DFT results

tetragonal ErCrO4 (I41/a) was studied in r2SCAN+U, where its Neel point ignoring 4f magnetism equals 7.5 K, its T_MF (4f moments excluded) equals 10 K, its Curie–Weiss temperature excluding 4f moments equals 4.8 K, its energy span of the magnon dispersion equals 11 meV, its maximum magnon velocity v_max equals 1.2 km/s and its lowest magnon velocity equals 0.96 km/s.